Simulation summary

Q: What does r2SCAN+rVV10 give for Rb3BAs2 (C2/c)?
A: The total magnetic moment per atom is 0.00 Bohr magnetons per atom.